According to HSE06, H at an interstitial site (H_i) in rutile GeO2 in P42/mnm, tetragonal (remark: shallow levels aren't counted) has a sole stable charge state q of 1 e.
According to HSE06, the complex formed by In at a substitutional site and Bi at a substitutional site (In_Si–Bi_Si) in diamond cubic Si (remark: shallow levels aren't counted) has a sole stable charge state q of 0 e.
According to HSE06, Mg on Ga's site next to Sn on Ga's site in zinc-blende GaAs in F-43m (remark: shallow levels aren't counted) has a sole stable charge state q of 0 e.